DFT results

According to DFT (r2SCAN), a (210)-oriented cubic ordered Ga0.25Al0.75P surface [P-43m] (outermost layer half a layer of GaAl, subsurface 2 P) has a calculated E_gap at the surface of 1.42 eV.

At the r2SCAN+U+rVV10 level, a (011)-oriented monoclinic C4H12N2O10P2V2 surface [P2_1/c] (outermost layer O, subsurface H) shows a calculated E_gap at the surface of 1.75 eV.

At the r2SCAN+rVV10 level, a (100)-oriented orthorhombic ordered Mg0.5Zn0.5Se surface [Pmn2_1] (outermost layer MgZnSe2, subsurface MgZnSe2) shows a calculated E_gap at the surface of 2.50 eV.

According to DFT (r2SCAN), a (100)-oriented orthorhombic Cu2SiSeS2 surface [Imm2] (outermost layer Cu2SiSeS2, subsurface Cu2SiSeS2) has a calculated E_gap at the surface of 0.32 eV.